At the r2SCAN level, Bi2Hf24Zr11Ge11O96 (Imm2, orthorhombic) shows a total spin moment per formula unit of 0.00 μB. According to r2SCAN, LiCa2Mg2AlN4 (P21/c, monoclinic) has a total spin moment per formula unit of 0.00 μB. According to r²SCAN+U, CsCdUBr6 (P312, trigonal) has a total spin moment per formula unit of 3.00 μB. According to r²SCAN+rVV10, NaTl2ScBr6 (Fm-3m, cubic) has a total spin moment per formula unit of 0.00 μB. At the r²SCAN+rVV10 level, Li3BiTe3 (R-3, rhombohedral) shows a total spin moment per formula unit of 0.00 μB. At the vdW-DF3-opt2 level, LuSeI (Pmmn, orthorhombic) shows a total spin moment per formula unit of 0.00 μB. According to HSEsol, Rb2AgIBr2 (Pnma, orthorhombic) has a total spin moment per formula unit of 0.00 μB. At the r2SCAN level, Sc7Ni2Te2 (Imm2, orthorhombic) shows a total spin moment per formula unit of 0.69 μB. According to r2SCAN, Ti2NbH (I-4m2, tetragonal) has a total spin moment per formula unit of 0.00 μB. According to r²SCAN+U, La2MnGeO6 (R-3, rhombohedral) has a total spin moment per formula unit of 0.00 μB. According to r2SCAN, monoclinic NiCo2Se4 (C2/m) has a total spin moment per formula unit of 0.00 μB. According to r²SCAN+rVV10, Sr3As8P6 (P21/c) has a total spin moment per formula unit of 0.00 μB. According to r2SCAN, Bi2GaO5 (C2/c, monoclinic) has a total spin moment per formula unit of 0.00 μB. According to r²SCAN+rVV10, BaPbBr4 (P2/c, monoclinic) has a total spin moment per formula unit of 0.00 μB. According to r2SCAN, InNbW3Se8 (P63/mmc, hexagonal) has a total spin moment per formula unit of 0.00 μB. At the RPBE level, VCo3N (Pm-3m, cubic) (remark: another spin order may be lower) shows a total spin moment per formula unit of 4.85 μB. According to r2SCAN, NiAs-type CoSe (P63/mmc) has a total spin moment per formula unit of 1.41 μB. At the PBEsol+SOC level, Cs2MnFeC6N6 (Fm-3m, cubic) shows a total spin moment per formula unit of 5.00 μB. According to r²SCAN+U, SrV2O(PO4)2 (Pnma, orthorhombic) has a total spin moment per formula unit of 4.00 μB. According to r²SCAN+rVV10, Rb3NbS4 (Pnma, orthorhombic) has a total spin moment per formula unit of 0.00 μB. At the r2SCAN level, NdNi2Cd20 (Fd-3m, cubic) (remark: 4f moments left out) shows a total spin moment per formula unit of 0.00 μB. According to r2SCAN, Mn2SbO6 (P42/mnm, tetragonal) has a total spin moment per formula unit of 7.00 μB. At the r2SCAN level, ScZrMn2Si2 (P21/c, monoclinic) shows a total spin moment per formula unit of 0.00 μB. At the r²SCAN+rVV10 level, Bi2Ti2O7 (I-42d, tetragonal) shows a total spin moment per formula unit of 0.00 μB. At the PBEsol level, BaCaSiS4 (Pnma) shows a total spin moment per formula unit of 0.00 μB. At the rev-vdW-DF2 level, Pt2SeBr2 (I-4m2, tetragonal) shows a total spin moment per formula unit of 0.00 μB. At the LDA level, Fe3NiN (Pm-3m) shows a total spin moment per formula unit of 5.13 μB. At the HSEsol level, RbCdAs (P4/nmm) shows a total spin moment per formula unit of 0.00 μB. At the AM05 level, MnCd3Se4 (P-42m) shows a total spin moment per formula unit of 0.00 μB. At the vdW-DF3-opt2 level, IrSbS (Pca21, orthorhombic) shows a total spin moment per formula unit of 0.00 μB. At the PBE+U level, AgCoF4 (P213) (remark: another spin order may be lower) shows a total spin moment per formula unit of 4.00 μB. According to r2SCAN, LaAuTl2 (I4/mmm, tetragonal) has a total spin moment per formula unit of 0.00 μB.